Calculated properties

rhombohedral V5Co8 [R-3m] was studied in MEAM (force field), where its cell volume (hexagonal axes) equals 462.0 Å³ and its number of atoms in the cell equals 39.
Within GGA-PBEsol, HfCrFe2 [P4/mmm] is found to have a cell volume of 50.68 Å³ and a number of atoms in the cell of 4.